Computed values

compound  space group  method  result
Co$_4$BeGaSi$_2$  P4/mmm  r²SCAN  unit cell volume 82.08 Å³; number of atoms in the cell 8; volume per atom 10.26 Å³
Ti$_2$Au$_4$Ni$_2$B  I4/mmm  GGA-PBEsol  unit cell volume (18 atoms) 259.4 Å³
Zr$_2$NiAl  Pmm2  HSE  unit cell volume (4 atoms) 72.16 Å³; volume per atom 18.04 Å³
Pt10PdAu  C2/m  EAM (force field)  unit cell volume 363.8 Å³; number of formula units Z 2; volume per atom 15.16 Å³
LuScCo$_6$B$_4$  P6/mmm  r²SCAN  unit cell volume 123.0 Å³; number of formula units Z 1; volume per atom 10.25 Å³
WB$_4$  P6$_3$/mmc  rVV10  unit cell volume (10 atoms) 84.10 Å³
MnFe$_2$  Fmmm  GGA-PBEsol  unit cell volume (12 atoms) 128.5 Å³
CoMn2O5  Cc  r²SCAN+U  unit cell volume (Z = 4) 300.8 Å³; volume per atom 9.400 Å³
AuZn$_2$Ga  P4/mmm  PET-OMAD-S (machine-learned potential)  unit cell volume 62.17 Å³; number of formula units Z 1
WTcIr$_2$  Pmm2  r²SCAN  unit cell volume 57.88 Å³; number of formula units Z 1; volume per atom 14.47 Å³
Mg6P3As  R-3m  GGA-PBEsol  unit cell volume (hexagonal axes) 656.0 Å³; number of formula units Z 3
CuPt-ordered In$_{0.5}$Al$_{0.5}$P  -  GFN1-xTB (tight binding)  unit cell volume (hexagonal axes) 285.5 Å³; number of atoms in the cell 12